DFT results

Calculations on Zr on Sc's site in Sc2TeO6 [P42/mnm] (in the growth that favours it most) with r2SCAN with HSE06 band edges (remark: further charges may be stable) yield an energy of defect formation with the Fermi level at the gap centre of 0.29 eV.

With r2SCAN+U, we obtain for the zinc cobalt oxide Zn2Co3O8 [P-1, #2] an electric field gradient Vzz at Zn of 2.87 ×10²¹ V/m², an EFG asymmetry parameter η at the Zn site of 0.96, a magnitude of CQ(Zn) of 8.46 MHz and a frequency of the uppermost Zn NQR line of 2.25 MHz.

With r2SCAN meta-GGA, we obtain for the cobalt aluminum germanide Co2Al2Ge [P-3m1, #164] an average interband contribution to Im(ε) in the 800–2500 nm range of 17.

Calculations on CuF2 [Pbcn] with r2SCAN meta-GGA yield a valence-band separation Ev1 − Ev2 within the VBM spin channel of 0.00 eV.

Calculations on Sr3Al3Si2VO14 [P321, #150] with DFT (PBEsol) (remark: without LO-TO splitting) yield a maximum zone-center phonon frequency (no LO-TO splitting) of 981 cm^-1.

Calculations on Mg4W3Mo2N10H2 [P63/mmc] with HSE06 hybrid DFT yield a calculated VBM–CBM gap of 0.89 eV.

Calculations on zinc orthosilicate [Pnma, #62] with r2SCAN meta-GGA yield an electric field gradient Vzz at Si of 1.74 ×10²¹ V/m² and an EFG asymmetry parameter η at the Si site of 0.83.

Calculations on the point defect Pd_Ta in tantalum palladium sulfide Ta2PdS6 [C2/m, #12] (in the growth limit that most favours this defect) with r2SCAN+rVV10 with HSE06 band edges yield an energy of defect formation with the Fermi level at the gap centre of 1.85 eV.

Calculations on Li3Ca2PaS6 [C2/m] with r2SCAN meta-GGA yield a bulk-to-shear modulus ratio of 1.78, a longitudinal acoustic velocity of 4.50 km/s, a transverse elastic wave velocity vt of 2.55 km/s, a mean sound velocity vm of 2.84 km/s, a Debye temperature of 306 K and a κ_min of 0.70 W m-1 K-1.

With SevenNet-l3i5 (machine-learned potential), we obtain for Cu2ZnGeTe3Se [Amm2] (Cm order with 42% unlike pairs) a polycrystalline shear modulus in the Voigt-Reuss-Hill approximation of 18.69 GPa, an isotropic Young's modulus in the Voigt–Reuss–Hill (VRH) scheme of 49.99 GPa, a maximum phonon frequency at Γ (simulation cell) of 228.5 cm^-1, an energy relative to the Cm ordering with 50% unlike pairs of 4.037 meV/atom, a Poisson's ratio (Hill) of 0.337 and a polycrystalline P-wave velocity of 3.663 km/s.

Calculations on Cs4HBr2F [P2/m, #10] with r2SCAN+rVV10 yield an avg. Bader charge (Cs) of 0.82 e, an avg. Bader charge (H) of -0.76 e, an avg. Bader charge (Br) of -0.82 e and an avg. Bader charge (F) of -0.89 e.

With r2SCAN meta-GGA, we obtain for the (11-20) surface of Zr4CuAl [P-6m2] a work function of 3.95 eV.

With r2SCAN meta-GGA, we obtain for NaBe2F5 [C2] a calculated VBM–CBM gap of 7.73 eV.

Calculations on the barium thorium bromide BaThBr6 [Pmma, #51] with r2SCAN+rVV10 yield a rigidity modulus of 11.7 GPa, an E of 30.9 GPa, a Poisson ratio of 0.33, a density of 5.68 g/cm³, an incompressibility K of 27.8 GPa and a universal anisotropy of 2.2.

With SCAN+rVV10, we obtain for palladium difluoride [Fm-3m, #225] a D(E) averaged from about 0.2 eV below to about 0.2 eV above EF of 1.827 states/eV per atom, a mean magnitude of the group velocity on the Fermi surface of 1.703 10⁵ m/s and an E − E_rutile of 253.7 meV/atom.

With r2SCAN meta-GGA, we obtain for the calcium silver fluoride CaAg6F8 [R-3, #148] (remark: elastically unstable) a stiffness matrix element C15 of 6.6 GPa.

Calculations on Fe4Co [I4/mmm] with PBEsol+DMFT at 600 K with a fixed double counting, paramagnetic yield a DMFT spectral gap in the paramagnetic state of 0.0 eV, a largest instantaneous local magnetic moment along one axis from DMFT of 2.53 Bohr magnetons and a largest dynamically screened local magnetic moment along a single axis in the paramagnetic phase (DMFT) of 2.15 Bohr magnetons.

With r2SCAN with HSE06 band edges, we obtain for the point defect Sr_Ag in silver(I) permanganate [P21/c, #14] a number of unpaired electrons per defect of charge +1 of 0.00 and a number of unpaired electrons per defect of charge 0 of 1.

With HSE06 hybrid DFT, we obtain for NH4Fe(HCO2)Cl2 [C2/c, #15] a calculated Eg (direct) of 3.68 eV.

Calculations on Sc vacancy in CaSc2O4 [Fd-3m] with r2SCAN with HSE06 band edges yield a spectral width of the emission at room temperature (e⁻ capture, initial q = -2) of 0.66 eV.

With r2SCAN meta-GGA, we obtain for the V_Te–H_i center in zinc telluride [F-43m, #216] (remark: v_Te–H_i can rearrange into a lower defect; v_Te can rearrange into a lower defect) a pairing energy for (V_Te-H_i)^• formed from V_Te^× + H_i^• (positive if bound) of 2.06 eV.

With r2SCAN meta-GGA, we obtain for RhAuIn3 intermetallic [P3m1, #156] a heat of formation of -0.39 eV per atom.

With r2SCAN meta-GGA, we obtain for the silver scandium zirconium sulfide Ag2Sc2ZrS6 [P-31m, #162] a 1D u_rms(Ag) at 298 K of 0.184 angstrom, a 1D u_rms(Sc) at 298 K of 0.092 angstrom, a 1D u_rms(Zr) at 298 K of 0.096 angstrom and a 1D u_rms(S) at 298 K of 0.094 angstrom.

With r2SCAN meta-GGA, we obtain for the lead mercury selenide PbHg4Se5 [Imm2, #44] a harmonic mean of the directional hole effective masses of 1.793 mₑ.

Calculations on the cesium dysprosium zinc telluride CsDyZnTe3 [Cmcm, #63] with r2SCAN+rVV10 and r2SCAN yield a frequency of the most intense IR-active phonon of 105 cm^-1, an integrated molar absorption coefficient of the strongest IR band of 239 km/mol, a summed IR intensity ΣI_IR of 796 km/mol and an ωLO,max of 197 cm^-1.

Calculations on NaPb3 intermetallic [Pm-3m, #221] with r2SCAN meta-GGA yield a DOS at EF with SOC of 0.71 per eV per atom.

Calculations on TlCaF5 [C2/c] with r2SCAN shifted to the HSE06 gap yield an optical absorption edge at 1 μm⁻¹ (direct transitions only) of 5.72 eV, a calculated E_onset − Eg of 0.40 eV, an optical absorption edge at 10 μm⁻¹ (direct transitions only) of 6.07 eV, an α at 589 nm (direct transitions only) of 0.00 per μm and a limiting efficiency of a 0.5-micrometre-thick solar cell based on the direct absorption spectrum of 0.0 %.

With HSE06 on a learned potential's paths, we obtain for Mg diffusion via vacancies in Zn2MgTeO6 [C2/c, #15] (ion charge: 2, path: the easiest) a migration barrier Em of 1.72 eV.

With r2SCAN meta-GGA, we obtain for Sc6MnGa2 intermetallic [P-62m, #189] a magnitude of CQ(Ga) of 44.4 MHz and a frequency of the uppermost Ga NQR line of 22.2 MHz.

Calculations on Tb3WO9B [P63, #173] with r2SCAN meta-GGA (remark: 4f levels left out) yield a Ps of 49.1 μC/cm2, an upper-bound estimate of the polarization reversal barrier Eb of 52.0 meV/atom, a polar double-well depth (upper bound) of 52.0 meV/atom, an upper limit of the intrinsic coercive field of 23.9 MV/cm and an energy of the nonpolar reference structure relative to the polar phase of 52.0 meV/atom.

Calculations on BaSr2Zn intermetallic [P4/mmm, #123] with r2SCAN meta-GGA yield a 5p-projected electron count per Ba site in the occupied bands of 6.0, an occupied Ba 5p band center relative to the Fermi level of -14.67 eV, a 3d-projected electron count per Zn site in the occupied bands of 10 and an occupied Zn 3d band center relative to the Fermi level of -7.14 eV.

Calculations on the cesium potassium cerium bromide Cs2KCeBr6 [Fm-3m, #225] with r2SCAN+U yield a distance to the convex hull of 27 meV/atom and a density of 3.55 g/cm³.